{"formula": "1T-PtS2", "sg": "P-3m1", "case": "N on S's site, in the growth that favours it most", "xc": "r2SCAN+rVV10 with HSE06 band edges", "defect formation energy at the valence band maximum (q = +1) [eV]": 4.44, "defect formation energy at the valence band maximum (q = 0) [eV]": 3.75, "defect formation energy at the valence band maximum (q = -1) [eV]": 4.56}
{"formula": "C", "sg": "Fd-3m", "case": "interstitial As, in the growth that favours it most", "xc": "r2SCAN with HSE06 band edges", "defect formation energy at the valence band maximum (q = +2) [eV]": 18.20}
{"formula": "SnYF7", "sg": "P21/c", "case": "Y_Sn, in the growth that favours it most", "xc": "r2SCAN with HSE06 band edges", "remark": "further charges may be stable", "defect formation energy at the valence band maximum (q = -1) [eV]": 4.36}
{"formula": "SnCaF6", "sg": "R-3", "case": "H_i, in the growth that favours it most", "xc": "r2SCAN with HSE06 band edges", "defect formation energy at the valence band maximum (q = +1) [eV]": -3.72, "defect formation energy at the valence band maximum (q = 0) [eV]": 2.61, "defect formation energy at the valence band maximum (q = -1) [eV]": 8.74}
{"formula": "ilmenite-type calcium stannate", "case": "Sn_i, in the growth that favours it most", "xc": "r2SCAN with HSE06 band edges", "remark": "further charges may be stable", "defect formation energy at the valence band maximum (q = +4) [eV]": -7.37, "defect formation energy at the valence band maximum (q = 0) [eV]": 5.96}
{"formula": "Bi3Ca5F", "sg": "I4/mcm", "case": "Te_Bi, site 8h at 0.34 0.84 0, in the growth that favours it most", "xc": "r2SCAN+rVV10 with HSE06 band edges", "defect formation energy at the valence band maximum (q = +1) [eV]": -0.05, "defect formation energy at the valence band maximum (q = 0) [eV]": 0.37}
{"formula": "LaPS4", "sg": "I41/acd", "case": "Cl_S, site 32g at 0.1 0.11 0.0, in the growth that favours it most", "xc": "r2SCAN+rVV10 with HSE06 band edges", "defect formation energy at the valence band maximum (q = +1) [eV]": -0.56, "defect formation energy at the valence band maximum (q = 0) [eV]": 1.39, "defect formation energy at the valence band maximum (q = -1) [eV]": 3.41}
{"formula": "Mg3HgS4", "sg": "P-43m", "case": "Al on Mg's site, in the growth that favours it most", "xc": "r2SCAN with HSE06 band edges", "defect formation energy at the valence band maximum (q = +1) [eV]": -1.80, "defect formation energy at the valence band maximum (q = 0) [eV]": 1.14, "defect formation energy at the valence band maximum (q = -1) [eV]": 4.41}
{"formula": "beta-gallium(III) oxide", "case": "Na_Ga, site 4i at 0.34 0 0.19, in the growth that favours it most", "xc": "r2SCAN with HSE06 band edges", "remark": "further charges may be stable", "defect formation energy at the valence band maximum (q = -1) [eV]": 5.43, "defect formation energy at the valence band maximum (q = -2) [eV]": 7.33}
{"formula": "TlCdN3O6", "sg": "R3", "case": "Cl_O, site 9b at 0.0 0.77 0.29, in equilibrium with the phases into which the crystal would decompose", "xc": "r2SCAN with HSE06 band edges", "defect formation energy at the valence band maximum (q = +1) [eV]": 0.99, "defect formation energy at the valence band maximum (q = 0) [eV]": 2.08, "defect formation energy at the valence band maximum (q = -1) [eV]": 4.22}
{"formula": "BaAg2SnSeS3", "sg": "P1", "case": "N on Se's site, in the growth that favours it most", "xc": "r2SCAN+rVV10 with HSE06 band edges", "defect formation energy at the valence band maximum (q = 0) [eV]": 3.58, "defect formation energy at the valence band maximum (q = -1) [eV]": 3.63}
{"formula": "CaAl2Si2-type Mg2BaAs2", "case": "V_Mg, in the growth that favours it most", "xc": "r2SCAN+rVV10 with HSE06 band edges", "defect formation energy at the valence band maximum (q = -1) [eV]": 2.66, "defect formation energy at the valence band maximum (q = -2) [eV]": 3.35}
{"formula": "IrRhHf2As2", "sg": "Pm", "case": "V_As, site 1b at 0.62 0.5 0.38, in the growth that favours it most", "xc": "r2SCAN with HSE06 band edges", "defect formation energy at the valence band maximum (q = +1) [eV]": 3.25, "defect formation energy at the valence band maximum (q = 0) [eV]": 3.70, "defect formation energy at the valence band maximum (q = -1) [eV]": 4.40}
{"formula": "BaGe2As2", "sg": "P42mc", "case": "Te_As, in the growth that favours it most", "xc": "r2SCAN+rVV10 with HSE06 band edges", "defect formation energy at the valence band maximum (q = +1) [eV]": 1.14, "defect formation energy at the valence band maximum (q = 0) [eV]": 1.83}
{"formula": "magnesium silicon phosphide", "sg": "Pna21", "case": "Mg_Si, in the growth that favours it most", "xc": "r2SCAN with HSE06 band edges", "remark": "further charges may be stable", "defect formation energy at the valence band maximum (q = -1) [eV]": 3.37, "defect formation energy at the valence band maximum (q = -2) [eV]": 4.28}
{"formula": "I-copper tungsten sulfide", "sg": "I-42m", "case": "P_S, in the growth that favours it most", "xc": "r2SCAN+rVV10 with HSE06 band edges", "defect formation energy at the valence band maximum (q = +1) [eV]": 1.98, "defect formation energy at the valence band maximum (q = 0) [eV]": 2.24, "defect formation energy at the valence band maximum (q = -1) [eV]": 3.46}
{"formula": "PNF2", "sg": "Cmc21", "case": "interstitial Cu, in the growth that favours it most", "xc": "r2SCAN+rVV10 with HSE06 band edges", "defect formation energy at the valence band maximum (q = 0) [eV]": 3.79, "defect formation energy at the valence band maximum (q = -1) [eV]": 6.90}
{"formula": "KAgO", "sg": "I4/mmm", "case": "Ni on Ag's site, in the growth that favours it most", "xc": "r2SCAN with HSE06 band edges", "defect formation energy at the valence band maximum (q = +1) [eV]": 0.09, "defect formation energy at the valence band maximum (q = 0) [eV]": 1.14, "defect formation energy at the valence band maximum (q = -1) [eV]": 4.35}
{"formula": "V2O5", "sg": "Cmcm", "case": "O vacancy, site 8f at 0 0.25 0.57, in equilibrium with the phases into which the crystal would decompose", "xc": "r2SCAN+rVV10 with HSE06 band edges", "remark": "further charges may be stable; From another starting structure this defect rearranged the whole cell, so a lower form exists, its energies are upper limits, and its levels may be wrong", "defect formation energy at the valence band maximum (q = +2) [eV]": -1.81, "defect formation energy at the valence band maximum (q = +1) [eV]": 0.96, "defect formation energy at the valence band maximum (q = 0) [eV]": 4.16}
{"formula": "wolframite-type magnesium molybdate", "case": "Mo_i, in the growth that favours it most", "xc": "r2SCAN with HSE06 band edges", "remark": "further charges may be stable", "defect formation energy at the valence band maximum (q = +3) [eV]": -5.72, "defect formation energy at the valence band maximum (q = +2) [eV]": -3.78, "defect formation energy at the valence band maximum (q = +1) [eV]": -1.02}
{"formula": "CaAs2O6", "sg": "P-31m", "case": "V_As, in the growth that favours it most", "xc": "r2SCAN with HSE06 band edges", "defect formation energy at the valence band maximum (q = -3) [eV]": 18.81, "defect formation energy at the valence band maximum (q = -4) [eV]": 23.02, "defect formation energy at the valence band maximum (q = -5) [eV]": 28.50}
{"formula": "YBiSe3", "sg": "P21/m", "case": "Sn on Bi's site, in the growth that favours it most", "xc": "r2SCAN+rVV10 with HSE06 band edges", "defect formation energy at the valence band maximum (q = +1) [eV]": -0.27, "defect formation energy at the valence band maximum (q = 0) [eV]": 0.37, "defect formation energy at the valence band maximum (q = -1) [eV]": 1.29}
{"formula": "Cu3NbSe2S2", "sg": "Cmm2", "case": "interstitial H, in the growth that favours it most", "xc": "r2SCAN with HSE06 band edges", "defect formation energy at the valence band maximum (q = +1) [eV]": 0.91, "defect formation energy at the valence band maximum (q = 0) [eV]": 2.16, "defect formation energy at the valence band maximum (q = -1) [eV]": 3.62}
{"formula": "MoNb2O8", "sg": "P1", "case": "V_Mo, in the growth that favours it most", "xc": "r2SCAN with HSE06 band edges", "defect formation energy at the valence band maximum (q = +2) [eV]": 4.82, "defect formation energy at the valence band maximum (q = +1) [eV]": 5.20, "defect formation energy at the valence band maximum (q = -1) [eV]": 8.63, "defect formation energy at the valence band maximum (q = -2) [eV]": 10.37, "defect formation energy at the valence band maximum (q = -3) [eV]": 13.46, "defect formation energy at the valence band maximum (q = -5) [eV]": 18.88}